First-principles data

PBEsol gives Sn₃Si₄C₃ [#160] (+1% equibiaxial strain in (0001)) (remark: doubtful) a density of electronic states g(E) within roughly 0.2 eV on either side of the Fermi level of 0.211 states/eV per atom and an energy relative to the unstrained structure of 1.713 meV/atom.
r²SCAN predicts that the (001) surface of TiIr5Si [P4/mmm] has a work function Φ of 5.1 eV.
PBE0 gives Ag8SnSe6 [Pmn21] (remark: it relaxed far from the starting structure) a formation energy per atom of -0.3 eV atom⁻¹. Experiment gives Ag8SnSe6 (Pmn21) a formation enthalpy of -320.4 kJ/mol (298 K, EMF).
r2SCAN+rVV10 gives EuHI [P4/nmm] a μ_0M of 1.11 T.
PBE gives double perovskite Ca₂AlNbO₆ a formation energy per atom of -3.0 eV atom⁻¹.
r2SCAN+rVV10 predicts that the (102) surface of chalcostibite CuSbS2 [Pnma] (ending in S over 2 Cu) has an outward displacement of the outermost S atoms relative to the slab centre of 0.05 Å.
r²SCAN predicts that Ta₂MnRh₉ [#123] has a Mn NQCC (absolute value) of 2.24 MHz and a highest Mn NQR frequency of 0.672 MHz.
HSE06 gives Hf on La's site in amorphous La2Si2O7 (remark: this method failed its lab check; a learned potential made the glass) a standard deviation of the (+1/0) charge transition level above the VBM across sites of 0.42 eV, a standard deviation of the (0/-1) charge transition level above the VBM across sites of 0.44 eV and a standard deviation of the (+1/-1) charge transition level above the VBM across sites of 0.24 eV.
r²SCAN predicts that TaRhPd₂ [#123] has an average Bader volume of Ta of 12.8 Å³, an average Bader volume of Rh of 16.0 Å³ and an average Bader volume of Pd of 15.5 Å³.
HSE06 predicts that the C-Mg pair (C_O–Mg_Si) in α-quartz SiO₂ [#154] (remark: C_O–Mg_Si(+2) has rearranged away from the named sites; C_O–Mg_Si(+2) may not be converged; shallow levels aren't counted) has a highest charge state in which the defect is stable of 2 e.
SG4 gives Mg₃Hg₃Se₅Te [#156] a frequency of the lowest Γ-point optical mode (negative values denote imaginary frequencies) of 14.58 cm⁻¹.
r2SCAN+rVV10 with HSE06 band edges predicts that I4₁/amd TiO₂ (112) on a P4₂/nmc HfO₂ (100) substrate has a band offset VBM(TiO₂) − VBM(HfO₂) of -0.60 eV and a band offset CBM(TiO₂) − CBM(HfO₂) of -3.31 eV.
r²SCAN gives CoIr₂Pt [#99] a shear modulus of 148 GPa, an elastic modulus of 379 GPa, a lateral contraction ratio ν of 0.28, a theoretical density of 19.3 g/cm^3, a bulk modulus (K) of 281 GPa and a universal elastic anisotropy (A_U) of 0.43.
r2SCAN+rVV10 with HSE06 band edges gives F-43m AlSb (110) on an I4mm BaSrTi₂O₆ (100) [perovskite (110)] substrate a band offset VBM(AlSb) − VBM(BaSrTi₂O₆) of 2.84 eV and a band offset CBM(AlSb) − CBM(BaSrTi₂O₆) of 1.09 eV.
r²SCAN gives Rb₂CuAuC₄ [#47] a formation energy per atom of 0.1 eV atom⁻¹.
r²SCAN gives La5Al2Ge2 [Cmce] an absorptive part ε_2 of the interband dielectric function averaged from 800 to 2500 nm of 32.
r2SCAN+rVV10 predicts that C₁₈H₂₁O₆P [#1] has a shear modulus of 5.5 GPa, an elastic modulus of 14.4 GPa, a lateral contraction ratio ν of 0.30, a theoretical density of 1.43 g/cm^3, a bulk modulus (K) of 11.5 GPa and a universal elastic anisotropy (A_U) of 1.3.
r2SCAN+rVV10 gives Bi2SeS2 [R-3m] a phonon thermal conductivity κ_ph in the direction where it is highest, from the Boltzmann equation with r2SCAN at 300 K of 3.11 W m-1 K-1.
r2SCAN+D3(BJ) gives Se substituting for Te (site 2 of 2) in ScTe [P63/mmc] (1 in 16) a density of electronic states g(E) within roughly 0.4 eV on either side of the Fermi level of 0.644 states/eV per atom.
BEEF-vdW, with its ensemble's spread predicts that inverse Heusler Fe₂CoGa has a formation energy per atom of -0.1 eV atom⁻¹.
HSE06 gives I-42d CdGeAs₂ (101) on an I-42d ZnSnAs₂ (101) substrate, coincidence cell 2 (remark: not checked against measurements) a band offset VBM(CdGeAs₂) − VBM(ZnSnAs₂) of -0.01 eV and a band offset CBM(CdGeAs₂) − CBM(ZnSnAs₂) of -0.22 eV.
r²SCAN gives the (010) surface of double perovskite NaPr₂IrO₆ (O termination above O and Pr) (remark: 4f moments left out) a sphere-integrated magnetisation of the outermost iridium atoms of 0.71 μ_B.
EAM (force field) predicts that Ti₄AgAl₅ [#123] has an average volume per atom of 17 Å³/atom.
r2SCAN+rVV10 gives TlAg₃MnSe₄ [#215] a site-projected magnetic moment of Tl of -0.06 μ_B, a site-projected magnetic moment of Ag of -0.06 μ_B, a site-projected magnetic moment of Mn of 3.63 μ_B and a site-projected magnetic moment of Se of -0.12 μ_B.